Simulation summary

monoclinic K1 Na1 O4 S1 (Cc) by HSE → conventional cell volume 450.8 Å³, number of atoms in the cell 28
Cu2CdSnSeTe3 (Ama2) by GGA-PBEsol → unit cell volume 899.9 Å³, number of formula units Z 4
Zr2GaB (R-3m) by r²SCAN → cell volume (hexagonal axes, Z = 3) 212.5 Å³, volume per atom 17.71 Å³
tetragonal Ca4 In1 La1 Mg4 (P4/m) by GGA-PBE → unit cell volume 307.0 Å³, number of atoms in the cell 10, volume per atom 30.70 Å³